Cu$_2$ZrP$_2$ (space group P$\bar{3}$m1, no. 164), +3% uniaxial deformation along [0001] by vdW-DF3-opt1 => calculated E$_{gap}$ 0.00 eV
RuAgO$_3$ (space group Pmmm, no. 47) by HSE06 hybrid DFT => calculated E$_{gap}$ 0.00 eV
MnI$_3$ (manganese(III) iodide) (space group P6$_3$/mcm, no. 193), up-down-up-down spin configuration by r2SCAN+rVV10 => net magnetization 0.00 μB per atom
IrF$_4$ (iridium(IV) fluoride) (space group Fdd2, no. 43) by r2SCAN meta-GGA => per-axis rms displacement of Ir atoms from equilibrium at 0 K 0.031 Å, per-axis rms displacement of F atoms from equilibrium at 0 K 0.063 Å
BaV$_6$O$_{11}$ (space group P6$_3$/mmc, no. 194) by r2SCAN0 => volume per atom 10.8 Å^3/atom
YAgAl (space group P-62m) by DFT (PBEsol) => ΔH$_f$ -0.46 eV per atom
BaCu$_2$Si$_3$ (space group Cmcm, no. 63) by r2SCAN meta-GGA => main component V$_{zz}$ of the EFG tensor at Ba 3.34 ×10²¹ V/m², Ba quadrupolar asymmetry parameter η$_Q$ 0.47, Ba quadrupolar coupling constant C$_Q$ (absolute value) 19.0 MHz, highest nuclear quadrupole resonance frequency of barium 9.87 MHz, main component V$_{zz}$ of the EFG tensor at Cu -3.34 ×10²¹ V/m², Cu quadrupolar asymmetry parameter η$_Q$ 0.72
NiRhCuZn (space group F$\bar{4}$3m, no. 216) by r2SCAN meta-GGA => volume scaling exponent of the magnetic moment 1.30, bulk modulus 187 GPa
AlGaAs$_2$ (space group P$\bar{4}$m2, no. 115) by r2SCAN meta-GGA (remark: a coarse k-mesh leaves it low) => electronic contribution to the dielectric constant 9.5
RhAu$_2$Bi$_8$ (space group C2/m, no. 12) by r2SCAN+rVV10 => R at λ = 450 nm 64 %, R at λ = 550 nm 63 %, R at λ = 633 nm 63 %, R at λ = 650 nm 63 %
RhPdAl (space group I4mm, no. 107) by r2SCAN meta-GGA => bare intraband plasma frequency ħω_p 6.10 eV, lowest principal unscreened plasma frequency 5.65 eV, first (lowest) plasmon energy 17.76 eV, plasmonic quality factor −ε$_1$/ε$_2$ at 633 nm 0.42, percentage of solar radiation absorbed by an opaque slab 35 %, visible light transmission (VLT) through a 10 nm film 28 %
Hf$_3$Rh$_5$ (space group Pbam, no. 55) by r2SCAN meta-GGA => occupation n_5d per Hf atom 2.8, band center ε_5d − E$_F$ of occupied Hf states -3.13 eV, occupation n_4d per Rh atom 8.3, band center ε_4d − E$_F$ of occupied Rh states -2.79 eV
Sc$_3$Co$_8$Sn (space group P3m1, no. 156) by r2SCAN meta-GGA => Sc-3d N(E$_F$) per eV per Sc atom 0.31, Co-3d N(E$_F$) per eV per Co atom 0.86, Sn-5s N(E$_F$) per eV per Sn atom 0.031, Sn-5p N(E$_F$) per eV per Sn atom 0.18
non-crystalline Si$_{0.64}$N$_{0.36}$ (density 2.550 g/cm³) by r2SCAN+rVV10 (remark: a learned potential made the glass; this method failed its lab check; its conductivities tend to be low) => vibrational thermal conductivity at 100 K in the Allen–Feldman model 0.434 W/(m K), vibrational thermal conductivity at 150 K in the Allen–Feldman model 0.633 W/(m K), vibrational thermal conductivity at 200 K in the Allen–Feldman model 0.765 W/(m K), vibrational thermal conductivity at 250 K in the Allen–Feldman model 0.853 W/(m K), vibrational thermal conductivity at 400 K in the Allen–Feldman model 0.985 W/(m K), vibrational thermal conductivity at 500 K in the Allen–Feldman model 1.02 W/(m K)
Ru$_3$Sn$_7$ (space group Im$\bar{3}$m, no. 229), substitutional Bi on the Sn site (7-fold site), substitution level 1/28 by PET-MAD-S 1.6+D3(BJ) (machine-learned potential) => energy of substitution 0.35 eV
MgV2Se4 (space group C2/m) by r2SCAN and PBEsol+U => frequency ω of the strongest infrared-active mode 257 1/cm, highest infrared intensity among the vibrational modes 546 km/mol, total infrared intensity 1224 km/mol, highest longitudinal-optic (LO) polar mode frequency 321 1/cm
CaSn$_2$Te$_3$ (space group P$\bar{3}$m1, no. 164), (0001)-plane biaxial strain: -2% by GLLB-SC => effective mass of electrons 0.19 m₀
Ba$_4$Nb$_2$WO$_{12}$ (space group R3m, no. 160), conduction electrons by r2SCAN + spin-orbit coupling => Seebeck coefficient S at T = 900 K and doping concentration 1e+18 cm⁻³ -752 μV K⁻¹, Seebeck coefficient S at T = 900 K and doping concentration 1e+19 cm⁻³ -554 μV K⁻¹, Seebeck coefficient S at T = 900 K and doping concentration 1e+20 cm⁻³ -360 μV K⁻¹, Seebeck coefficient S at T = 900 K and doping concentration 1e+21 cm⁻³ -190 μV K⁻¹
Rh$_4$SiB (space group C2/c, no. 15) by r2SCAN meta-GGA => Rh-4d N(E$_F$) per eV per Rh atom 0.73, Si-3p N(E$_F$) per eV per Si atom 0.079, B-2p N(E$_F$) per eV per B atom 0.081
Na$_4$(AsO$_4$)(OH) (space group Pnma, no. 62) by r2SCAN meta-GGA => incompressibility 51 GPa
Pd$_8$In$_2$Al (space group Immm, no. 71) by r2SCAN meta-GGA => worst-axis resistivity scaling figure of merit ρ$_0$ × λ 19.9 ×10⁻¹⁶ Ω m²
PbSnTe$_2$ (space group P4/mmm, no. 123) by HSE06 hybrid DFT => calculated lowest direct bandgap 0.28 eV, calculated band gap in the presence of spin-orbit coupling 0.00 eV
TlNiIrCl6 (space group P312) by r2SCAN+U+rVV10 => Curie–Weiss temperature -2.1 K
YNi$_6$Ga$_6$ (space group Immm, no. 71) by r2SCAN meta-GGA => occupation n_4d per Y atom 2.4, band center ε_4d − E$_F$ of occupied Y states -3.13 eV, occupation n_3d per Ni atom 8.8, band center ε_3d − E$_F$ of occupied Ni states -2.11 eV, occupation n_4s per Ga atom 1.1, band center ε_4s − E$_F$ of occupied Ga states -6.82 eV